First-principles data

Within r²SCAN, monoclinic Bi2Mo3O12 (bismuth molybdenum oxide) (C2/c, #15) is found to have a band gap pressure coefficient of -101 meV/GPa, a computed volumetric deformation potential of the energy gap of 4.54 eV, a computed hydrostatic deformation potential of the lowest direct gap (dE/d ln V) of 3.49 eV and a bulk modulus of elasticity of 45.0 GPa.
Within r²SCAN, triclinic Na2Cr2O7 (sodium chromium oxide) (P-1, #2) is found to have a band gap pressure coefficient of -10.7 meV/GPa, a computed volumetric deformation potential of the energy gap of 0.24 eV, a computed hydrostatic deformation potential of the lowest direct gap (dE/d ln V) of 0.27 eV and a bulk modulus of elasticity of 22.5 GPa.
CoAsO4 (I41md) was studied in r2SCAN+U, where its band gap pressure coefficient equals 20.3 meV/GPa, its computed volumetric deformation potential of the energy gap equals -4.91 eV, its computed hydrostatic deformation potential of the lowest direct gap (dE/d ln V) equals -3.44 eV and its bulk modulus of elasticity equals 242 GPa.
Within r2SCAN+rVV10, orthorhombic ordered BaTe0.25Se0.75 (Pmmm, #47) is found to have a band gap pressure coefficient of -49.3 meV/GPa, a computed volumetric deformation potential of the energy gap of 1.88 eV, a computed hydrostatic deformation potential of the lowest direct gap (dE/d ln V) of 1.88 eV and a bulk modulus of elasticity of 38.1 GPa.
IO2 (P21/c) was studied in r2SCAN+rVV10, where its band gap pressure coefficient equals -31.2 meV/GPa, its computed volumetric deformation potential of the energy gap equals 0.95 eV, its computed hydrostatic deformation potential of the lowest direct gap (dE/d ln V) equals 0.69 eV and its bulk modulus of elasticity equals 30.6 GPa.
Within r2SCAN+rVV10, Eu2GeSe4 (P21/m) is found to have a band gap pressure coefficient of -23.7 meV/GPa, a computed volumetric deformation potential of the energy gap of 0.88 eV, a computed hydrostatic deformation potential of the lowest direct gap (dE/d ln V) of 0.52 eV, a normalized volume derivative of the magnetic moment, (V/M)(dM/dV) of 0.00 and a bulk modulus of elasticity of 37.2 GPa.
orthorhombic CH7ClCuN2O6 (Pnma, #62) was studied in r2SCAN+rVV10, where its band gap pressure coefficient equals -28.5 meV/GPa, its computed volumetric deformation potential of the energy gap equals 0.62 eV, its computed hydrostatic deformation potential of the lowest direct gap (dE/d ln V) equals 0.20 eV, its normalized volume derivative of the magnetic moment, (V/M)(dM/dV) equals 0.07 and its bulk modulus of elasticity equals 21.6 GPa.
Within r2SCAN+rVV10, monoclinic AsTeSe (C2/m, #12) is found to have a band gap pressure coefficient of -229 meV/GPa, a computed volumetric deformation potential of the energy gap of 5.10 eV, a computed hydrostatic deformation potential of the lowest direct gap (dE/d ln V) of 5.10 eV and a bulk modulus of elasticity of 22.3 GPa.